DFT results

RhAuBi2 intermetallic (space group P-3m1) by r²SCAN -> unit-cell volume (4 atoms) 93.80 Å³, volume per atom 23.45 Å³
AlInV2O8 (space group C2/m) by GAM -> unit-cell volume 304.1 Å³, number of atoms in the cell 24, volume per atom 12.67 Å³
RuMnCoSi (space group F-43m) by WC -> unit-cell volume (Z = 4) 189.0 Å³
yttrium scandium indium nitride YScInN3 (space group I4mm) by PET-MAD-S 1.6+D3(BJ) (machine-learned potential) -> unit-cell volume (12 atoms) 153.8 Å³, volume per atom 12.82 Å³
Al3InSi2S2 (space group C2) by PET-MAD-S 1.6 (machine-learned potential) -> unit-cell volume 365.3 Å³, number of atoms in the cell 16
niobium tantalum vanadium carbide Nb2TaVC4 (space group R-3m) by SG4 -> unit-cell volume (hexagonal axes, 24 atoms) 250.1 Å³
heazlewoodite-type Ni3Se2 by MACE-MPA-0 (machine-learned potential) -> unit-cell volume (hexagonal axes) 228.1 Å³, number of formula units Z 3
Rh2AlZn intermetallic (space group P4/mmm) by AM05 -> unit-cell volume 52.37 Å³, number of formula units Z 1
Sc6TeO12 (space group R-3) by r²SCAN -> unit-cell volume (hexagonal axes) 647.7 Å³, number of atoms in the cell 57
lithium scandium fluoride LiScF4 (space group R-3m) by PET-OMat-S (machine-learned potential) -> unit-cell volume (hexagonal axes) 207.4 Å³, number of atoms in the cell 18
IrCo4Al7 (space group Pmmm) by SevenNet-l3i5 (machine-learned potential) -> unit-cell volume 178.7 Å³, number of formula units Z 1
BN (space group Fmm2) by r2SCAN+rVV10 -> unit-cell volume (8 atoms) 71.31 Å³
lead tin zinc selenide PbSnZnSe3 (space group I4mm) by SevenNet-0 (machine-learned potential) -> unit-cell volume 317.2 Å³, number of formula units Z 2
CoAgCu5 intermetallic (space group R3m) by SevenNet-0 (machine-learned potential) -> unit-cell volume (hexagonal axes, 21 atoms) 267.0 Å³
YBS3 (space group Pna21) by PBE -> unit-cell volume 387.8 Å³, number of formula units Z 4, volume per atom 19.39 Å³
calcium bismuth oxide Ca3BiO6 (space group R-3) by r²SCAN -> unit-cell volume (hexagonal axes) 909.6 Å³, number of atoms in the cell 60